Computed values

FeCoB [Fmmm, no. 69] / LDA / net moment per formula unit 2.75 μB
KFeF₃ [Pm3̄m, no. 221] / r2SCAN (remark: not the ground state) / total spin moment per formula unit 0.00 μB
ThMn₂Be₂ [I4/mmm, no. 139] / r2SCAN / total magnetic moment 0.00 μB/formula unit
Cr₃C₆Te₄ [P3̄m1, no. 164] / r2SCAN (remark: the magnetic order is undecided) / magnetic moment 10.05 μB per formula unit
Y₇As₃Se₆ [C2/m, no. 12] / r2SCAN+rVV10 / total magnetic moment 0.00 μB/formula unit
Ti₄Mn₅NiSi₂ [Amm2, no. 38] / r2SCAN / magnetic moment 4.74 μB per formula unit
Cs₂MoSe₄ [Pnma, no. 62] / r2SCAN+rVV10 / net moment 0.00 μB/formula unit
LaCrSe₃ [Pnma, no. 62] / r2SCAN / total magnetic moment 0.00 μB per formula unit
Ag₂RhHfO₅ [P2₁/m, no. 11] / r2SCAN / magnetic moment 0.00 μB/formula unit
CsCl-type LuRh / r2SCAN+rVV10 / net magnetic moment 0.00 μB per formula unit
Ba₂Mn₃CoAs₄ [Ibam, no. 72] / r2SCAN / magnetic moment per formula unit 0.00 μB
Sc₂US₄ [Cmcm, no. 63] / r2SCAN / net magnetic moment 3.03 μB per formula unit
BaAuSb [P63/mmc] / optB86b-vdW / total spin moment per formula unit 0.00 μB
BaPbW₂O₈ [I4̄, no. 82] / r2SCAN / net moment 0.00 μB/formula unit
YWO₄Br [P1̄, no. 2] / HSE06 / total spin moment per formula unit 0.00 μB
Sr₂PdSn₆ [Cmce, no. 64] / r2SCAN / magnetic moment 0.00 μB/formula unit
Na₃LiMg₂Zn₂F₁₂ [I4₁/acd, no. 142] / r2SCAN / total spin moment 0.00 μB/formula unit
Fe2Co3PtNi2 [Cmmm] / r2SCAN (remark: another spin order may be lower) / net magnetisation per formula unit 13.21 Bohr magnetons
Y₆NiSe₃S₂ [C2/m, no. 12] / r2SCAN / magnetic moment per formula unit 0.00 μB
Ni8Ge [I4/mmm] / MS1 / magnetic moment 4.41 μB/formula unit
P₂Se₃ [P2₁/c, no. 14] / HSE06+D3 / net magnetisation per formula unit 0.00 Bohr magnetons
V2Co9Al [P4/mmm] / r2SCAN / total spin moment per formula unit 7.97 μB
FePdTi2 [P4/mmm] / rMS-RPBEl / magnetic moment 0.24 μB/formula unit
GdCo₅As₂P [Cmcm, no. 63] / PBE+U (remark: another spin order may be lower) / total spin moment 5.79 μB/formula unit